Computed values

[r2SCAN meta-GGA] LiEu3O4 (space group Pnma): density of states at the Fermi energy = 1.25 per eV per atom
[r2SCAN meta-GGA] ordered Ti3Ga1.5Al0.5 (space group P2_1/m): density of states at the Fermi energy = 0.49 per eV per atom